BaF6ScTl (P312) / r2SCAN / energy above hull 98 meV/atom / cohesive energy 5.15 eV/atom / density 4.74 g/cm³ / formation energy with spin-orbit coupling -3.638 eV/atom
Cu2GaAlSe4 (I-4) / r2SCAN / energy above hull 1 meV/atom / cohesive energy 3.70 eV/atom / density 5.16 g/cm³
Ba2O6OsYb (Fm-3m) / r2SCAN / energy above hull 0.0 meV/atom / cohesive energy 5.81 eV/atom / density 8.46 g/cm³ / formation energy with spin-orbit coupling -2.696 eV/atom
CaCuO2 (Cmmm) / r2SCAN+U / energy above hull 89 meV/atom / density 4.71 g/cm³